According to GGA-PBEsol, orthorhombic antimony(III) oxide (Sb2O3) (#43) has a unit cell volume of 838.0 Å³, a number of atoms in the cell of 40 and a volume per atom of 20.95 Å³. According to r²SCAN, hexagonal HfTa2V2C4As (#194) has a unit cell volume of 233.2 Å³ and a number of formula units Z of 2. According to HSE12s, MgSc2Rh (P4/mmm) has a unit cell volume (Z = 1) of 79.34 Å³ and a volume per atom of 19.83 Å³. At the PET-OMat-S (machine-learned potential) level, monoclinic Ag4AlIn3Se8 (#5) shows a unit cell volume (32 atoms) of 896.8 Å³.